Computed values

BaK2 in P6_3/mmc, no. 194
functional: r2SCAN
total spin moment per formula unit: 0.42 μB

MnBa3N3 in P6_3/m, no. 176
functional: optPBE-vdW
remark: other calculations of this phase find no net moment
total spin moment per formula unit: 0.91 μB

BaSrSiO4 in P3m1
functional: r2SCAN
total spin moment per formula unit: 0.00 μB

Be2IrTi in Fm-3m, no. 225
functional: r2SCAN
total spin moment per formula unit: 0.00 μB

W3O5 in Pnnm, no. 58
functional: HSE06
total spin moment per formula unit: 0.00 μB

AuMnTiP in Pmm2, no. 25
functional: r²SCAN+rVV10
total spin moment per formula unit: 0.00 μB

PaMn2GaSn in I4mm
functional: r2SCAN
total spin moment per formula unit: 0.97 μB

scheelite-type WEuO4
functional: PBE
total spin moment per formula unit: 7.00 μB

Mn4Mg4Si3Ge in I4mm, no. 107
functional: HISS
remark: not the ground state
total spin moment per formula unit: 17.24 μB

Ni4MnCo2Fe in P-4m2, no. 115
functional: PBE
remark: another spin order may be lower
total spin moment per formula unit: 11.23 μB

InNi4Gd in F-43m, no. 216
functional: MGGAC
total spin moment per formula unit: 6.5 μB

Cu6MnTiSc4 in P-3m1, no. 164
functional: BEEF-vdW
remark: doubtful; another spin order may be lower
total spin moment per formula unit: 1.15 μB

SnCoGd3 in Pm-3m, no. 221
functional: mBEEF
remark: another spin order may be lower
total spin moment per formula unit: 22.46 μB

Fe2Ba2O7 in Fd-3m, no. 227
functional: PBEsol
remark: another spin order may be lower
total spin moment per formula unit: 5.70 μB

Th4Al3Y10N12 in P-3m1, no. 164
functional: r2SCAN
total spin moment per formula unit: 0.00 μB

KICl2 in P4/mmm, no. 123
functional: r2SCAN
total spin moment per formula unit: 0.00 μB

CuNiV2O7 in Cc
functional: OFR2
remark: another spin order may be lower
total spin moment per formula unit: 3.00 μB

USn in P4/mmm
functional: LDA
remark: another spin order may be lower
total spin moment per formula unit: 1.96 μB

CdPb2F6 in P2_1/c, no. 14
functional: r2SCAN
total spin moment per formula unit: 0.00 μB

Fe2Gd2I in P6_3/mmc, no. 194
functional: r2SCAN
remark: the magnetic order is undecided
total spin moment per formula unit: 11.62 μB

Nb18TiRb4O49 in Immm, no. 71
functional: r2SCAN
total spin moment per formula unit: 0.00 μB

rock-salt TiN in Fm-3m, no. 225
functional: revTPSS
total spin moment per formula unit: 0.00 μB

Y4As2Te3 in P-3m1, no. 164
functional: r²SCAN+rVV10
total spin moment per formula unit: 0.00 μB

NaNO2 in Imm2, no. 44
functional: r2SCAN
total spin moment per formula unit: 0.00 μB